DFT results

DFT-r2SCAN gives Ba2AuZn4Ge3 (space group P-4m2) an energy above hull (E_hull) of 29 meV/atom, a crystal binding energy relative to isolated atoms of 2.96 eV/atom, an electronic DOS g(EF) of 0.34 per eV per atom, an unenhanced Sommerfeld coefficient γ of 8.0 mJ/(mol K²), a calculated density of 7.24 g cm⁻³ and a spin-orbit-corrected formation energy per atom of -0.455 eV/atom.

r2SCAN+rVV10 predicts that Ag2ICl2 (space group Immm, No. 71) has an energy above hull (E_hull) of 31 meV/atom, a crystal binding energy relative to isolated atoms of 2.59 eV/atom, an electronic DOS g(EF) of 0.39 per eV per atom, an unenhanced Sommerfeld coefficient γ of 4.60 mJ/(mol K²), a calculated density of 5.27 g cm⁻³ and a spin-orbit-corrected formation energy per atom of -0.506 eV/atom.

r2SCAN+rVV10 gives amorphous Sb27As20Te53 (remark: a learned potential made the glass) a S_vib(300 K) of 5.83 k_B per atom and a zero-point energy of 18.8 meV/atom.

r2SCAN+rVV10, harmonic predicts that B8 MgTe (element: Te) has a band-edge frequency ratio f_upper/f_lower of the first phononic bandgap calculated with r2SCAN (1 if no gap exists) of 1.14, a vibrational zero-point energy at the r²SCAN level of 26.1 meV/atom, an entropy of lattice vibrations at 298 K at the r2SCAN level of 75.8 J/(mol K), a tellurium phonon band centre ωav (r2SCAN) of 98 cm⁻¹, a mean force constant of Te (r2SCAN) of 82 N/m and a one-dimensional root-mean-square displacement of tellurium at 0 K from r2SCAN of 0.0395 Å. In the lab, MgTe (hexagonal, P63mc) shows a standard entropy of 74.5 J/(mol K) (298 K).